First-principles data

Crystal, Space group, Method, Remark, Result
cubic Ag2O, Pn-3m, DFT (PBE), -, unit cell volume (Z = 2) 111.3 Å³; volume per atom 18.55 Å³
AlGaO3, R32, r2SCAN meta-GGA, -, unit cell volume (hexagonal axes) 272.9 Å³; number of atoms in the cell 30
Ni5Al, P-62m, EAM (force field), -, unit cell volume (Z = 1) 65.63 Å³
CuAgF4, P2_1/c, r²SCANh, -, unit cell volume (12 atoms) 147.6 Å³
GaZnMg6, Pm-3, N12-SX, -, unit cell volume 160.6 Å³; number of atoms in the cell 8; volume per atom 20.07 Å³
Al2CoRu, I4/mmm, revPBE, -, unit cell volume 205.2 Å³; number of atoms in the cell 16
AgCu3, P4/mmm, r2SCAN meta-GGA, -, unit cell volume (Z = 2) 103.5 Å³; volume per atom 12.94 Å³
La4GeSe3, Pm-3m, r²SCAN+rVV10, -, unit cell volume 229.8 Å³; number of formula units Z 1
Nb2SrBa2O8, C2/m, r2SCAN meta-GGA, -, unit cell volume 868.4 Å³; number of atoms in the cell 52
HgCa2Sb2, Cmc2_1, r²SCAN+rVV10, -, unit cell volume (20 atoms) 579.6 Å³
InCe3P, Pm-3m, DFT (PBE), -, unit cell volume (Z = 1) 156.2 Å³
SnGeSi8, Cm, DFT (PBE), -, unit cell volume (20 atoms) 441.7 Å³
AlCu4Ag2, R3m, DFT (PBEsol), -, "unit cell volume (hexagonal axes, Z = 3) 284.9 Å³; volume per atom 13.57 Å³"
HfZrO4, Pc, rev-vdW-DF2, -, unit cell volume 134.1 Å³; number of atoms in the cell 12
GeBi2S2Te2, Imm2, DFT (PBEsol), -, unit cell volume 404.2 Å³; number of atoms in the cell 14; volume per atom 28.87 Å³
Mg3HgS4, Cm, SevenNet-0 (machine-learned potential), -, unit cell volume 385.1 Å³; number of formula units Z 2
FeBaN2, Cmce, r2SCAN meta-GGA, -, unit cell volume (32 atoms) 505.6 Å³; volume per atom 15.80 Å³
Al2ZnTi, I4/mmm, BEEF-vdW, -, unit cell volume 128.1 Å³; number of formula units Z 2; volume per atom 16.01 Å³
PtIr, P4/nmm, DFT (PBEsol), -, unit cell volume (Z = 2) 58.28 Å³
Mg2SrP2, P-3m1, DFT-LDA, -, unit cell volume (Z = 1) 110.1 Å³; volume per atom 22.03 Å³
SrCaSn2O6, Fm-3m, r2SCAN meta-GGA, -, unit cell volume 529.7 Å³; number of atoms in the cell 40
BiCe3O4Cl4, Pmm2, r²SCAN+U, -, unit cell volume (12 atoms) 229.6 Å³
SnZrSe4, Cmc2_1, rVV10, -, unit cell volume (24 atoms) 658.4 Å³; volume per atom 27.43 Å³
NiInCr4Se8, F-43m, r2SCAN meta-GGA, -, unit cell volume 1190 Å³; number of atoms in the cell 56; volume per atom 21.25 Å³
LiEuYSe3, C2/m, r2SCAN meta-GGA, -, unit cell volume (Z = 4) 596.9 Å³
Ag5AsBr2, R-3m, DFT (PBEsol), -, "unit cell volume (hexagonal axes, 24 atoms) 533.3 Å³"
In2GaAlP4, Cm, GFN1-xTB (tight binding), -, unit cell volume 380.9 Å³; number of atoms in the cell 16
MgCu4Sn-type Ni4LaMg, -, r2SCAN meta-GGA, -, unit cell volume 354.2 Å³; number of atoms in the cell 24
Fe3Pd, R-3m, DFT (PBEsol), -, "unit cell volume (hexagonal axes, Z = 3) 149.3 Å³; volume per atom 12.45 Å³"
Mn2BeMgTe4, R3m, HSE06 hybrid DFT, not the ground state, "unit cell volume (hexagonal axes, Z = 3) 730.1 Å³"
Al7GaZn4, R3m, DFT (PBEsol), -, unit cell volume (hexagonal axes) 628.3 Å³; number of atoms in the cell 36; volume per atom 17.45 Å³
Nb9Ta, P4/mmm, r2SCAN meta-GGA, -, unit cell volume (10 atoms) 180.0 Å³